First-principles data

Compound  Symmetry  measured  Method  Formation enthalpy [eV/atom]
RbCs₄AuP₂  R3̄m, no. 166  -  DFT (LDA)  -0.4
Na₃P  P2₁3, no. 198  Na3P (Na3As type, P63/mmc): formation enthalpy -32 kcal/mol  DFT-r2SCAN  -0.4